DFT results

With hybrid DFT (HSE06), we obtain for the (11-20) surface of As2 Ba3 P4 Sr3 (P-62m, #189) (top layer 2 Ba, then Ba, from the bulk band edges) (remark: The ionisation energy lies outside the usual range, so it may be wrong) a surface ionisation energy of 1.9 eV. With hybrid DFT (HSE06), we obtain for the (001) surface of Bi1 Cr1 F1 O4 (C2/m, #12) (top layer O, then CrO, from the bulk band edges) a surface ionisation energy of 9.2 eV. Calculations on the (010) surface of orthorhombic BaNb2O6 (C2221, #20) (top layer 4 O, then 2 O, from the bulk band edges) with hybrid DFT (HSE06) yield a surface ionisation energy of 7.0 eV. With DFT (r2SCAN), we obtain for the (001) surface of ordered In0.2Al0.8N (P21, #4) a surface ionisation energy of 5.6 eV. With DFT (r2SCAN), we obtain for the (100) surface of Bi2Cu2O2TeS (P4mm) (ending in BiCuOTe over BiCuOS, from the bulk band edges) a surface ionisation energy of 4.2 eV. With DFT (r2SCAN), we obtain for the (10-11) surface of Ge3 Ir4 Sb6 Te3 (R-3, #148) a surface ionisation energy of 4.7 eV. With r²SCAN+D3(BJ), we obtain for an atomically thin sheet of tetragonal SnO (3-layer slab) a surface ionisation energy of 4.4 eV. In the lab, SnO (P4/nmm) shows a surface ionisation energy of 4.65 eV (film, p-type, measured in air, photoelectron spectroscopy in air). With DFT (r2SCAN), we obtain for the (001) surface of Bi2 O11 Te4 (P21/c, #14) (top layer O, then a half-occupied layer of Te4O2 and O, from the bulk band edges) a surface ionisation energy of 5.5 eV.